DFT results

compound, symmetry, method, result
face-centered cubic gold, -, revTPSS, unit cell volume 68.04 Å³; number of atoms in the cell 4
Al2MoF9, P-3m1, r2SCAN+U, unit cell volume 160.6 Å³; number of formula units Z 1
Ca2Ni3Ga4, Fmmm, r²SCAN, unit cell volume 607.0 Å³; number of atoms in the cell 36
aluminium orthophosphate, I-4, PBEsol, unit cell volume (12 atoms) 189.6 Å³